Calculated properties

crystal & space group & method & remark & result \\
\hline
GaSr$_2$GeP & P2$_1$/m & r2SCAN+rVV10 & - & bulk modulus 40 GPa \\
Hf$_4$As$_3$P & P$\bar{3}$m1 & r²SCAN & - & width of hyperbolic range 0.00 eV; mean interband ε2 from 800 to 2500 nm 35 \\
GaHf$_3$N & Cmcm & MGGAC & - & density of states within about 0.4 eV of the Fermi level 0.451 states/eV per atom \\
Al (111)/CeO$_2$ (110) & - & r2SCAN+rVV10 & this method failed its lab check & work of separation 1.76 J/m²; work of adhesion (at most twice the metal's surface energy) 1.76 J/m²; contact angle 45 degrees \\